First-principles data

Calculations on CaAgTl (P-6m2) with r2SCAN yield a theoretical band gap of 0.00 eV.

With r2SCAN, we obtain for V4Ru5Ge (P4/mmm) a theoretical band gap of 0.00 eV.

With HSE06, we obtain for chromium monoboride (Cmcm) (applied [100]–[010] shear of +3.6%) a theoretical band gap of 0.00 eV. Experimentally, unstrained CrB (orthorhombic, Bf type, Cmcm) has a band gap of 0 eV (metallic, no gap).

With HSE06, we obtain for TbYAg2Se4 (Cmm2) (remark: 4f levels left out) a theoretical band gap of 1.82 eV.

Calculations on Cu2HgSiS4 (Pmn2_1) with PBEsol yield a theoretical band gap of 0.52 eV.

Calculations on VTiSiC3 (P3m1) (applied [11-20]–[1-100] shear of +1.2%) with HSE06 yield a theoretical band gap of 0.00 eV.

Calculations on Tl2SnAs2O6 (P-3m1) with HSE06 yield a theoretical band gap of 3.39 eV.

Calculations on anatase-type zirconia with PBEsol+U yield a theoretical band gap of 3.78 eV. Measurements on ZrO2 (phase not stated) find a band gap of 5.8 eV (indirect).

With r2SCAN, we obtain for lanthanum tantalate (Cmc2_1) ((100) in-plane biaxial strain of +3%) a theoretical band gap of 4.09 eV.

With r2SCAN0, we obtain for Cs2Hg6S7 (P42nm) a theoretical band gap of 2.30 eV. As measured, Cs2Hg6S7 (P42nm) has a band gap of 1.65 eV.

Calculations on Ge3Si2C (P3m1) (at 4 GPa) with WC yield a theoretical band gap of 0.00 eV.

With GW (G0W0 from r2SCAN), we obtain for BaAs2 (Pc) a theoretical band gap of 0.92 eV.

With DD-r2SCANH with spin-orbit coupling, we obtain for rocksalt-derived Mg2NbN3 (C2/m) a theoretical band gap of 1.89 eV.

Calculations on In2Al2BP5 (Cm) ((010) in-plane biaxial strain of -2.4%) with evGW0@r2SCAN yield a theoretical band gap of 1.44 eV.

Calculations on NbW2Mo4(100) (Fmmm) (film thickness 7.9 Å) with HSE06 yield a theoretical band gap of 0.00 eV.

Calculations on AgCo(SeO3)2 (P21/c) with r2SCAN+U yield a theoretical band gap of 0.49 eV.